Simulation summary

[PBE] Al2Ga2PAs3 (R3m): cell volume V (hexagonal axes) = 561.1 Å³, number of formula units Z = 3
[PBE] Ti3VCN (Imm2): unit cell volume (12 atoms) = 150.6 Å³